DFT results

hexagonal NNi3 (P6_322) / GGA-PBEsol / volume of the unit cell (8 atoms): 75.88 Å³
tetragonal Br2Cl4Rb2Zr (I4/m) / MACE-MPA-0 (machine-learned potential) / volume of the unit cell: 630.7 Å³ / number of atoms in the cell: 18 / volume per atom: 35.04 Å³
Mg4Rh5Hg2 (I4/mmm) / r²SCAN / volume of the unit cell (22 atoms): 349.6 Å³
monoclinic Fe2Mn3Se6 (C2) / r²SCAN / volume of the unit cell (Z = 2): 545.2 Å³
ThSi2-type BaGe2 (I41/amd) / GGA-PBE / volume of the unit cell (Z = 4): 344.4 Å³
tetragonal AsGa2Se (P4/mmm) / r2SCAN+rVV10 / volume of the unit cell (4 atoms): 76.92 Å³
orthorhombic InLaO3 / GGA-PBEsol / volume of the unit cell: 278.6 Å³ / number of atoms in the cell: 20 / volume per atom: 13.93 Å³
hexagonal AlAuTi (P6_3/mmc) / r²SCAN / volume of the unit cell: 98.22 Å³ / number of formula units Z: 2
monoclinic InLi2S3SeY (Pm) / AM05 / volume of the unit cell: 159.4 Å³ / number of atoms in the cell: 8
orthorhombic STe2Zn3 (Cmc2_1) / r2SCANh / volume of the unit cell (24 atoms): 606.0 Å³
NaNbO3 (Pm-3m) / DFT-LDA / volume of the unit cell (Z = 1): 61.74 Å³
monoclinic MoN3Ti2Zr6 (C2/m) / GGA-PBEsol / volume of the unit cell (Z = 2): 393.0 Å³